DFT results

- ordered In0.5Al0.5Bi (P3m1): PET-OMAD-S (machine-learned potential) unit cell volume (4 atoms) 139.4 Å³
- TeAsI (P2_1/m): MACE-MPA-0+D3(BJ) (machine-learned potential) volume of the unit cell 192.2 Å³, number of formula units Z 2
- NaMn2O4 (Pnma): r²SCAN+U cell volume (Z = 4) 283.6 Å³
- Hf3Au (Pm-3n): GGA-PBE unit cell volume 163.9 Å³, number of atoms in the cell 8
- CaPt3B (P4mm): BEEF-vdW cell volume V (5 atoms) 81.54 Å³
- Lu2Y3In3 (P6_3/mcm): r²SCAN unit-cell volume (Z = 2) 451.8 Å³, volume per atom 28.24 Å³
- Ni6ZnGa5 (P-3m1): r²SCAN unit cell volume (Z = 1) 142.4 Å³, volume per atom 11.87 Å³
- Ag2AlGaSe4 (Aem2): GGA-PBE volume of the unit cell 825.0 Å³, number of formula units Z 4
- Zr3Mo8SiO32 (C2): r²SCANh unit-cell volume (88 atoms) 1120 Å³, volume per atom 12.73 Å³
- NaPF4 (R-3m): DFT-LDA cell volume (hexagonal axes, 18 atoms) 202.3 Å³
- TbCo2B2 (I4/mmm): PET-OMat-S (machine-learned potential) (remark: not the ground state) cell volume V 119.7 Å³, number of atoms in the cell 10
- KCuSe (Cmcm): GGA-PBEsol volume of the conventional unit cell 401.3 Å³, number of formula units Z 4, volume per atom 33.44 Å³
- Sc2(CN2)3 (R-3c): r²SCANh conventional cell volume (hexagonal axes) 888.4 Å³, number of formula units Z 6
- AlSiTe (R-3m): rev-vdW-DF2 unit cell volume (hexagonal axes) 490.1 Å³, number of formula units Z 6
- Zn4S2SeTe (P-4m2): HSE unit-cell volume (8 atoms) 182.8 Å³, volume per atom 22.85 Å³
- BaAgO4 (P-1): HSE unit cell volume 192.1 Å³, number of formula units Z 2
- V3RhC (C2/m): r²SCAN conventional cell volume 241.0 Å³, number of formula units Z 4
- In2GeTe (I-42d): GGA-PBEsol unit cell volume (Z = 4) 516.0 Å³
- ScMnCo4 (F-43m): r²SCAN unit cell volume (Z = 4) 311.8 Å³
- Ga2Al3PAs4 (R3m): r²SCAN unit cell volume (hexagonal axes) 669.9 Å³, number of formula units Z 3
- MoW3Ru10Cu2 (Imm2): HSE unit-cell volume 435.5 Å³, number of formula units Z 2
- FeOsO4 (P312): r²SCAN+U volume of the unit cell 185.2 Å³, number of atoms in the cell 18, volume per atom 10.29 Å³
- Mg2Pt (I4/mcm): r²SCAN+rVV10 conventional cell volume 222.5 Å³, number of formula units Z 4
- TlFeBr4 (I41/amd): r²SCAN+U+rVV10 cell volume (Z = 4) 882.2 Å³